First-principles data

monoclinic LiMnP₂O₇ (space group P2₁)
functional: r2SCAN+U
total magnetic moment per atom: 0.36 μB/atom

rhombohedral Sr₂Cu₂Ga intermetallic (space group R3̄m)
functional: isotropic Eliashberg theory in PBEsol
superconducting transition temperature from isotropic Eliashberg theory: 0.0 K